Formula & Space group & Case & Theory & Remark & Result \\
\hline
spinel Er₂MgSe₄ & - & Se vacancy (V_Se) & r2SCAN+rVV10 with HSE06 band edges & further charges may be stable; 4f levels left out & transition level above valence band (+2/+1) 1.87 eV; transition level below conduction band (+2/+1) 0.32 eV; transition level above valence band (+1/0) 1.89 eV; transition level below conduction band (+1/0) 0.29 eV \\
W₂Te₃Se & Pm, no. 6 & - & r2SCAN+rVV10 & may be too low, without LO-TO splitting & highest phonon frequency 281 cm-1 \\
Sc₂HfTaC₄ & P2/m, no. 10 & - & r2SCAN & - & mean Bader charge (Sc) 1.73 e; mean Bader charge (Hf) 2.05 e; mean Bader charge (Ta) 2.09 e; mean Bader charge (C) -1.90 e \\
RbVS₂ & C2/c, no. 15 & - & r2SCAN+rVV10 & - & energy above hull 73 meV/atom; cohesive energy 4.29 eV/atom; density 3.06 g/cm³ \\
La₃ONS₂ & C2/m, no. 12 & substitutional C impurity at the N site (C_N) & r2SCAN with HSE06 band edges & - & transition level above valence band (+2/+1) 0.77 eV; transition level below conduction band (+2/+1) 2.16 eV; transition level above valence band (+1/0) 1.13 eV; transition level below conduction band (+1/0) 1.79 eV; transition level above valence band (0/-1) 1.85 eV; transition level below conduction band (0/-1) 1.08 eV \\
C₈H₇BrO₂ & P1̄, no. 2 & - & GAM & doubtful & electron effective mass 6.68 m_e \\
Pt₄AuZn₃ & I4/mmm, no. 139 & - & rev-vdW-DF2 & - & density of states within about 0.2 eV of the Fermi level 0.306 states/eV per atom \\
Er2CI2 & P-3m1 & - & r2SCAN+rVV10 & - & hole mass (in the ab plane) 0.51 m_e; hole mass (along c) 3.2 m_e \\
YAs₃O₉ & Cc, no. 9 & - & r2SCAN+SOC & - & valence spin splitting 0.00 meV; conduction spin splitting 0.00 meV \\
GaTi₄N₃ (101̄0) surface & P6₃/mmc, no. 194 & - & r2SCAN & on (10−10), next to Ti & barrier to splitting adsorbed H2 in r2SCAN 0.19 eV; transition-state energy for splitting H2 in r2SCAN -0.05 eV \\
Sc₃RhGa₃Si₂ & P6̄2m, no. 189 & - & r2SCAN & - & plasma frequency 2.86 eV; rms Fermi velocity 4.43 ×10⁵ m/s; resistivity times mean free path 28.2 ×10⁻¹⁶ Ω m²; lowest plasma frequency 2.81 eV; highest plasma frequency 2.95 eV; resistivity times mean free path along best axis 22.7 ×10⁻¹⁶ Ω m² \\
Nb₂V₂W & Cmcm, no. 63 & - & r2SCAN & - & field gradient Vzz (W) -4.20 ×10²¹ V/m²; field gradient's asymmetry (W) 0.87 \\